Computed values

DFT (LDA) run on Y2SiBr2 (R-3m) finished: cell volume (hexagonal axes) = 394.9 Å³, number of formula units Z = 3
rVV10 run on SnGeSSe (#26) finished: cell volume = 204.5 Å³, number of formula units Z = 2
DFT-r2SCAN run on Ir₂NbAl (#123) finished: unit cell volume = 58.48 Å³, number of atoms in the cell = 4, volume per atom = 14.62 Å³
DFT (LDA) run on AlGaSb2 (P-4m2) finished: conventional cell volume = 112.1 Å³, number of formula units Z = 1, volume per atom = 28.03 Å³
DFT-r2SCAN run on YAlO₃ (#185) finished: volume of the unit cell = 350.1 Å³, number of atoms in the cell = 30, volume per atom = 11.67 Å³
r2SCAN+U run on KFe₂(HSeO₃)(SeO₃)₃ (#3) finished: unit cell volume (40 atoms) = 561.6 Å³, volume per atom = 14.04 Å³
r2SCAN+rVV10 run on Mg2CdTe3 (P42/mmc) finished: conventional cell volume = 505.2 Å³, number of formula units Z = 2
HSEsol run on Ga4SiTe4 (I-4) finished: volume of the conventional unit cell = 504.7 Å³, number of formula units Z = 2